Formula, Space group, Case, Functional, Remark, Result
monoclinic hafnium oxide, -, Nᵢ center, r2SCAN meta-GGA, N_i(-3) can rearrange into a lower defect; the host may rearrange around N_i(-3); N_i can rearrange into a lower defect, metastable transition level above valence band (-2/-3) 2.33 eV
monoclinic zirconia, P2₁/c, Cl_O-V_O associate, HSE06 hybrid DFT, Cl_O–v_O(+5) may not be converged, metastable transition level above valence band (+5/+4) 0.45 eV; metastable transition level below conduction band (+5/+4) 4.76 eV